First-principles data

At the PET-MAD, harmonic (on a structure that the potential relaxed and DFT didn't) level, LiTlCl2 [I4/mcm] shows an upper-to-lower edge frequency ratio of the lowest phonon band gap (machine-learning potential, 1 if no gap) of 1.41, a ZPE (MLIP) of 26.8 meV atom⁻¹, a vibrational entropy at 298 K by a learned potential of 170.8 J/(mol K) and a constant-volume heat capacity C_V at 298 K (MLIP, harmonic approximation) of 94.0 J/(mol K).

According to PET-MAD, harmonic, on a structure that the potential relaxed and DFT didn't, Cd3GaSb3 [P21/c] has an upper-to-lower edge frequency ratio of the lowest phonon band gap (machine-learning potential, 1 if no gap) of 1.04, a ZPE (MLIP) of 19.3 meV atom⁻¹ and a vibrational entropy at 298 K by a learned potential of 329.7 J/(mol K).

According to PET-OMAD, harmonic (on a structure that the potential relaxed and DFT didn't), Na4HgTlSb [R3m] has an upper-to-lower edge frequency ratio of the lowest phonon band gap (machine-learning potential, 1 if no gap) of 1.1, a ZPE (MLIP) of 18.1 meV atom⁻¹, a vibrational entropy at 298 K by a learned potential of 339.5 J/(mol K) and a constant-volume heat capacity C_V at 298 K (MLIP, harmonic approximation) of 170.8 J/(mol K).

According to a learned potential, harmonic, on a structure that the potential relaxed and DFT didn't, Ti2W5Tc [P4/mmm] has an upper-to-lower edge frequency ratio of the lowest phonon band gap (machine-learning potential, 1 if no gap) of 1, a ZPE (MLIP) of 34.0 meV atom⁻¹ and a vibrational entropy at 298 K by a learned potential of 242.4 J/(mol K).

According to a learned potential, harmonic, on a structure that the potential relaxed and DFT didn't, PtSi2As2 [P21] has an upper-to-lower edge frequency ratio of the lowest phonon band gap (machine-learning potential, 1 if no gap) of 1.27, a ZPE (MLIP) of 46.3 meV atom⁻¹ and a vibrational entropy at 298 K by a learned potential of 127.0 J/(mol K).

According to PET-OMat, harmonic (on a structure that the potential relaxed and DFT didn't), ScOsH3 [Cmcm] (element: H) has an upper-to-lower edge frequency ratio of the lowest phonon band gap (machine-learning potential, 1 if no gap) of 1.72, a ZPE (MLIP) of 128.7 meV atom⁻¹, a vibrational entropy at 298 K by a learned potential of 80.0 J/(mol K), a constant-volume heat capacity C_V at 298 K (MLIP, harmonic approximation) of 68.5 J/(mol K), an average vibrational frequency of H from a machine-learning potential of 1051 1/cm and a single-axis rms vibrational amplitude of hydrogen at 298 K with a machine learning interatomic potential of 0.158 Å.

At the a learned potential, harmonic, on a structure that the potential relaxed and DFT didn't level, ordered Ba0.7Sr0.2Ca0.1O [Pmm2] shows an upper-to-lower edge frequency ratio of the lowest phonon band gap (machine-learning potential, 1 if no gap) of 1, a ZPE (MLIP) of 35.1 meV atom⁻¹ and a vibrational entropy at 298 K by a learned potential of 64.6 J/(mol K).

According to a learned potential, harmonic, on a structure that the potential relaxed and DFT didn't, NaSr3SbO6 [R-3c] (element: Sb) has an upper-to-lower edge frequency ratio of the lowest phonon band gap (machine-learning potential, 1 if no gap) of 1.04, a ZPE (MLIP) of 56.4 meV atom⁻¹, a vibrational entropy at 298 K by a learned potential of 245 J/(mol K), an average vibrational frequency of Sb from a machine-learning potential of 250 1/cm and a single-axis rms vibrational amplitude of antimony at 298 K with a machine learning interatomic potential of 0.056 Å.

In the lab, Na3VO4 (phase not stated) shows a standard entropy of 190.1 J/(mol K) (hexagonal). At the a learned potential, harmonic, on a structure that the potential relaxed and DFT didn't level, sodium orthovanadate (Na3VO4) [P-421c] shows an upper-to-lower edge frequency ratio of the lowest phonon band gap (machine-learning potential, 1 if no gap) of 1.1, a ZPE (MLIP) of 60.4 meV atom⁻¹ and a vibrational entropy at 298 K by a learned potential of 190.4 J/(mol K).

At the a learned potential, harmonic, on a structure that the potential relaxed and DFT didn't level, MgBeSi [P63/mmc] (element: Mg) shows an upper-to-lower edge frequency ratio of the lowest phonon band gap (machine-learning potential, 1 if no gap) of 1.48, a ZPE (MLIP) of 55.2 meV atom⁻¹, a vibrational entropy at 298 K by a learned potential of 66.9 J/(mol K), an average vibrational frequency of Mg from a machine-learning potential of 182 1/cm and a single-axis rms vibrational amplitude of magnesium at 298 K with a machine learning interatomic potential of 0.113 Å.

At the a learned potential, harmonic, on a structure that the potential relaxed and DFT didn't level, NaLuO2 [C2/m] shows an upper-to-lower edge frequency ratio of the lowest phonon band gap (machine-learning potential, 1 if no gap) of 1.03, a ZPE (MLIP) of 54.5 meV atom⁻¹ and a vibrational entropy at 298 K by a learned potential of 89.2 J/(mol K).

According to a learned potential, harmonic, on a structure that the potential relaxed and DFT didn't, Li2NiSi [F-43m] (element: Si) has an upper-to-lower edge frequency ratio of the lowest phonon band gap (machine-learning potential, 1 if no gap) of 1.12, a ZPE (MLIP) of 57.2 meV atom⁻¹, a vibrational entropy at 298 K by a learned potential of 82.8 J/(mol K), an average vibrational frequency of Si from a machine-learning potential of 249 1/cm and a single-axis rms vibrational amplitude of silicon at 298 K with a machine learning interatomic potential of 0.083 Å.

According to a learned potential, harmonic, on a structure that the potential relaxed and DFT didn't, KCuCdS2 [I-4m2] (element: Cu) has an upper-to-lower edge frequency ratio of the lowest phonon band gap (machine-learning potential, 1 if no gap) of 1.12, a ZPE (MLIP) of 26.2 meV atom⁻¹, a vibrational entropy at 298 K by a learned potential of 202.0 J/(mol K), an average vibrational frequency of Cu from a machine-learning potential of 72 1/cm and a single-axis rms vibrational amplitude of copper at 298 K with a machine learning interatomic potential of 0.211 Å.

At the PET-MAD, harmonic (on a structure that the potential relaxed and DFT didn't) level, Au3TlBi2 [P-6m2] shows an upper-to-lower edge frequency ratio of the lowest phonon band gap (machine-learning potential, 1 if no gap) of 1, a ZPE (MLIP) of 12.3 meV atom⁻¹, a vibrational entropy at 298 K by a learned potential of 345.6 J/(mol K) and a constant-volume heat capacity C_V at 298 K (MLIP, harmonic approximation) of 148.2 J/(mol K).

At the a learned potential, harmonic, on a structure that the potential relaxed and DFT didn't level, NaNi2TeO6 [C2] (element: Ni) shows an upper-to-lower edge frequency ratio of the lowest phonon band gap (machine-learning potential, 1 if no gap) of 1.01, a ZPE (MLIP) of 71.7 meV atom⁻¹, a vibrational entropy at 298 K by a learned potential of 173 J/(mol K), an average vibrational frequency of Ni from a machine-learning potential of 277 1/cm and a single-axis rms vibrational amplitude of nickel at 298 K with a machine learning interatomic potential of 0.074 Å.

According to a learned potential, harmonic, on a structure that the potential relaxed and DFT didn't, LiBF4 [Pna21] has an upper-to-lower edge frequency ratio of the lowest phonon band gap (machine-learning potential, 1 if no gap) of 1.14, a ZPE (MLIP) of 84.9 meV atom⁻¹ and a vibrational entropy at 298 K by a learned potential of 115.2 J/(mol K).